- CaScMg4 [F-43m]: DFT-r2SCAN C11 63.2 GPa, C12 27.5 GPa, C44 32.6 GPa
- KMnPO3F3 [P21/c]: r2SCAN+U P a-axis RMS displacement at 298 K 0.082 Å, root mean square displacement (RMSD) of P along the crystallographic b axis at 298 K 0.093 Å, square root of the c-axis mean-square displacement (MSD) of P at 298 K 0.082 Å, O a-axis RMS displacement at 298 K 0.101 Å, root mean square displacement (RMSD) of O along the crystallographic b axis at 298 K 0.122 Å, square root of the c-axis mean-square displacement (MSD) of O at 298 K 0.108 Å
- Fe3Co2NiSi2 [P-4m2]: DFT-r2SCAN ΔHf -0.35 eV atom⁻¹
- CuInSn2O6 [R3], -4.5% uniaxial strain along [0001]: MVS average DOS within approximately ±0.2 eV of the Fermi level 0.759 states/eV per atom
- Ni2O(PO4) [I41/amd], (001) slab, terminated by a half-occupied layer of Ni over 2 O: DFT-r2SCAN μ_loc (topmost Ni atoms) 1.56 μ_B
- BT2 [Pnma], n-type carriers: HSE06 with spin–orbit coupling peak relaxation-time-normalized power factor at 600 K 16 ×10¹⁰ W/(m K² s), peak relaxation-time-normalized power factor at 900 K 23 ×10¹⁰ W/(m K² s)
- YCd3P3 [P63/mmc]: r2SCAN with spin–orbit coupling valence-band spin splitting Δv 0.00 meV, valence-band spin-splitting coefficient α 0.00 eV Å, CB spin splitting 0.00 meV, linear spin-splitting coefficient of the conduction band 0.00 eV Å
- Mg4CdHgS6 [P1]: MACE-MPA-0 (machine-learned potential) ΔHf -1.08 eV atom⁻¹
- TaRuP [P-62m]: DFT-r2SCAN closest Ru–P contact distance 2.36 Å, closest Ta–P contact distance 2.55 Å
- SmBi2O4Cl [P4/mmm]: SOGGA ΔHf -1.96 eV atom⁻¹
- Na2ZnSi2O6 [C2/c]: DFT-r2SCAN shear modulus G 34 GPa, elastic modulus (E) 88 GPa
- Nb4N3 [Cmmm]: PET-OMAD-S (machine-learned potential) lowest optical phonon frequency at Γ (imaginary shown as negative) 145.8 cm-1